First-principles data

InCuZr6 (Pm-3) was studied in PET-MAD-S 1.6 (machine-learned potential), where its unit cell volume (Z = 1) equals 170.4 Å³.